Task: estimate the MACE-MPA-0 (machine-learned potential) result for CoRu3Sn8 (P422, No. 89).
Answer: volume of the conventional unit cell (12 atoms) 234.5 Å³

Task: estimate the r²SCAN+rVV10 result for ScCu5 (P6/mmm).
Answer: volume of the conventional unit cell 81.63 Å³ and number of formula units Z 1

Task: estimate the PET-OMat-S (machine-learned potential) result for Cr2FeCoAl8 (I4/mmm) (remark: not the ground state).
Answer: volume of the conventional unit cell (24 atoms) 325.6 Å³

Q: What does r2SCAN give for La8Ni4Al4I3 (P-6m2, No. 187)?
A: The volume of the conventional unit cell is 582.9 Å³ and the number of formula units Z is 1.

Q: What does r2SCAN give for Y2ScAlO6 (R3, No. 146)?
A: The volume of the conventional unit cell (hexagonal axes) is 344.7 Å³, the number of atoms in the cell is 30 and the volume per atom is 11.49 Å³.

Q: What does PET-MAD-S 1.6 (machine-learned potential) give for Zr3Ir2RhAl3 (P-62m)?
A: The volume of the conventional unit cell (9 atoms) is 154.8 Å³.

Task: estimate the r2SCAN result for Sc5Pd2Pt5 (C2/m).
Answer: volume of the conventional unit cell (Z = 2) 415.9 Å³

Task: estimate the PET-OMat-S (machine-learned potential) result for NbCu (P2/m, No. 10).
Answer: volume of the conventional unit cell 90.72 Å³ and number of formula units Z 3

Q: What does r2SCAN give for LaNiGe3 (Fmm2)?
A: The volume of the conventional unit cell is 375.9 Å³ and the number of atoms in the cell is 20.

Q: What does MACE-MPA-0 (machine-learned potential) give for Ti2CoNi3Si6 (Amm2, No. 38) (remark: doubtful: it relaxed to a cell whose proportions differ from the given one's by over 8%)?
A: The volume of the conventional unit cell is 327.6 Å³, the number of atoms in the cell is 24 and the volume per atom is 13.65 Å³.

Task: estimate the WC result for AlN (F-43m).
Answer: volume of the conventional unit cell 84.31 Å³, number of atoms in the cell 8 and volume per atom 10.54 Å³

Task: estimate the rigid-ion Morse (force field) result for tausonite (strontium titanium trioxide).
Answer: volume of the conventional unit cell 60.36 Å³ and number of atoms in the cell 5

Q: What does r2SCAN give for GeIr2O5 (Cc, No. 9)?
A: The volume of the conventional unit cell is 1685 Å³ and the number of atoms in the cell is 160.

Q: What does PBEsol give for Ti5C2N3 (I4/mmm, No. 139)?
A: The volume of the conventional unit cell (20 atoms) is 190.8 Å³.

Q: What does r2SCAN give for Fr2Ga2P2O (C2/m, No. 12)?
A: The volume of the conventional unit cell is 365.0 Å³, the number of atoms in the cell is 14 and the volume per atom is 26.07 Å³.

Q: What does r²SCAN+rVV10 give for 2H-BaNiO3 (P63/mmc)?
A: The volume of the conventional unit cell (10 atoms) is 130.0 Å³.